[r2SCAN+rVV10] Ca(NH2)2 (space group P21/c): density ρ = 1.82 g/cm3, energy above the lowest-energy combination of other phases = -83 meV/atom, cohesive energy = 3.73 eV per atom; vs experiment: Ca(NH2)2 (anatase type, I41/amd): density = 1.74 g/cm³ (pycnometry)
[DFT (r2SCAN)] SrSbF5 (space group Pbcm): density ρ = 4.67 g/cm3, energy above the lowest-energy combination of other phases = -32 meV/atom, cohesive energy = 4.52 eV per atom
[DFT (r2SCAN)] Gd5In3 (space group I4/mcm): density ρ = 8.04 g/cm3
[r2SCAN+rVV10] a-GeTeSe (atomic ratio Ge:Te:Se = 23:38:39) (remark: a learned potential made the glass): density ρ = 4.787 g/cm3, E = 16.892 GPa, mean coordination number (MCN) = 2.513, average bond length = 2.521 Å, formation energy E_f = -0.067 eV per atom
[DFT (r2SCAN)] Li2BaTe2 (space group I4/mmm): density ρ = 4.70 g/cm3, energy above the lowest-energy combination of other phases = 39 meV/atom, cohesive energy = 3.47 eV per atom
[DFT (r2SCAN)] CaCd4S5 (space group P3m1): density ρ = 4.08 g/cm3, energy above the lowest-energy combination of other phases = 77 meV/atom, cohesive energy = 3.18 eV per atom
[DFT (r2SCAN)] Ruddlesden-Popper SrLa2Al2O7: density ρ = 6.09 g/cm3, energy above the lowest-energy combination of other phases = 8 meV/atom, cohesive energy = 6.57 eV per atom
[DFT (r2SCAN)] CsLaMnSe3 (space group Cmcm): density ρ = 4.58 g/cm3, energy above the lowest-energy combination of other phases = 5 meV/atom, cohesive energy = 4.30 eV per atom
[r2SCAN+rVV10] amorphous Ge44Sb19Se37 (remark: a learned potential made the glass): density ρ = 5.19 g/cm3
[HSEsol] BiSbTe (space group P3m1): density ρ = 7.82 g/cm3, energy above the lowest-energy combination of other phases = 7 meV/atom
[DFT (r2SCAN)] Li2BeNb4O8 (space group R-3m): density ρ = 5.82 g/cm3, energy above the lowest-energy combination of other phases = 45 meV/atom, cohesive energy = 6.30 eV per atom
[DFT (r2SCAN)] LiLa4CuO8 (space group Cmmm): density ρ = 6.85 g/cm3
[DFT (r2SCAN)] ordered LuSi0.25Ge0.75S (space group I-42m): density ρ = 7.636 g/cm3, avg. NN distance rNN = 2.668 Å, unit-cell parameter a = 5.208 Å, unit-cell parameter c = 17.22 Å, average distance from Ge to its 4 nearest neighbors = 2.604 Å, average distance from Si to its 4 nearest neighbors = 2.604 Å
[hybrid DFT (HSE06)] Ca3Cu12NiSn16O48 (space group Fmm2): density ρ = 6.68 g/cm3, energy above the lowest-energy combination of other phases = 39 meV/atom
[DFT (r2SCAN)] ordered CdCr2Te0.5S3.5 (space group R3m): density ρ = 4.57 g/cm3, energy above the lowest-energy combination of other phases = 43 meV/atom, cohesive energy = 3.71 eV per atom
[r2SCAN+U+rVV10] V2F9 (space group Cc): density ρ = 3.45 g/cm3, energy above the lowest-energy combination of other phases = 24 meV/atom
[DFT (r2SCAN)] ordered MgSn0.5Ge0.5N2 (space group Pmn2_1): density ρ = 4.82 g/cm3, energy above the lowest-energy combination of other phases = 19 meV/atom, cohesive energy = 4.31 eV per atom
[DFT (r2SCAN)] TiMn6Al5 (space group Immm): density ρ = 5.51 g/cm3, cohesive energy = 3.74 eV per atom
[r2SCAN+rVV10] a-Si–Al–P–O (17.2 at.% Si, 11.7 at.% Al, 5.5 at.% P and 65.6 at.% O) (remark: a learned potential made the glass): density ρ = 2.445 g/cm3, E = 74.885 GPa, average coordination number of the cations = 4.088, average bond length = 1.659 Å, formation energy E_f = -2.910 eV per atom
[r2SCAN+rVV10] a-Hf–Zr–Ta–O (12.8 at.% Hf, 11.2 at.% Zr, 8 at.% Ta and 68 at.% O) (remark: a learned potential made the glass): density ρ = 7.733 g/cm3, E = 132.800 GPa, average coordination number of the cations = 6.333, average bond length = 2.088 Å, formation energy E_f = -3.513 eV per atom
[DFT (r2SCAN)] PbMg15Te16 (space group P-4m2): density ρ = 3.92 g/cm3, energy above the lowest-energy combination of other phases = 26 meV/atom, cohesive energy = 3.03 eV per atom
[DFT (r2SCAN)] HoCo2Ga (space group Pmma): density ρ = 9.07 g/cm3, energy above the lowest-energy combination of other phases = 15 meV/atom, N(EF) = 0.64 per eV per atom
[DFT (r2SCAN)] ZrNb3C4 (space group R-3m): density ρ = 7.44 g/cm3, energy above the lowest-energy combination of other phases = 9 meV/atom, cohesive energy = 7.67 eV per atom, N(EF) = 0.34 per eV per atom
[DFT (r2SCAN)] ZrSnF6 (space group R-3): density ρ = 3.23 g/cm3, energy above the lowest-energy combination of other phases = 80 meV/atom, cohesive energy = 5.11 eV per atom; vs experiment: ZrSnF6 (phase not stated): density = 4.21 g/cm³ (298 K)
[DFT (r2SCAN)] NaAcS2 (space group R-3m): density ρ = 4.75 g/cm3, energy above the lowest-energy combination of other phases = 8 meV/atom, cohesive energy = 4.73 eV per atom
[DFT (r2SCAN)] chalcopyrite BeSnAs2: density ρ = 5.18 g/cm3, energy above the lowest-energy combination of other phases = -73 meV/atom, cohesive energy = 3.45 eV per atom
[r2SCAN+rVV10] AgScS2 (space group I4_1md): density ρ = 4.65 g/cm3, cohesive energy = 4.78 eV per atom
[DFT (r2SCAN)] La3CuAl3Si2 (space group P-62m): density ρ = 5.140 g/cm3, avg. NN distance rNN = 2.837 Å, unit-cell parameter a = 7.243 Å, unit-cell parameter c = 4.390 Å, average distance from the Cu site to its 9 nearest neighbors = 2.805 Å
[r2SCAN+rVV10] amorphous As15S85 (remark: a learned potential made the glass): density ρ = 2.35 g/cm3
[DFT (r2SCAN)] Ag2CdSnSe2Te2 (space group C2): density ρ = 5.790 g/cm3, avg. NN distance rNN = 2.658 Å, unit-cell parameter a = 14.08 Å, unit cell dimension b = 6.241 Å, unit-cell parameter c = 6.217 Å, conventional-cell β = 115.5 deg
[DFT (r2SCAN)] ZrBe12 (space group I4/mmm): density ρ = 2.81 g/cm3, energy above the lowest-energy combination of other phases = 46 meV/atom, cohesive energy = 4.12 eV per atom, N(EF) = 0.19 per eV per atom
[r2SCAN+rVV10] Ca4GaSi3 (space group Pmm2): density ρ = 2.70 g/cm3, energy above the lowest-energy combination of other phases = -2 meV/atom, cohesive energy = 3.91 eV per atom, N(EF) = 0.22 per eV per atom